| Compound | Symmetry | Method | Result |
|---|---|---|---|
| Sn2P2S6 | C2/c | r²SCAN+rVV10 | unit cell volume (Z = 4) 1004 Å³ |
| lithium iron phosphide (Li4FeP2) | Immm | LDA | unit cell volume (Z = 2) 268.5 Å³ |